Calculated properties

Within r2SCAN, Na3MnSb2Se6 [C2/m] is found to have a magnetisation of 0.17 T and a spin polarisation at Fermi level of 40 %.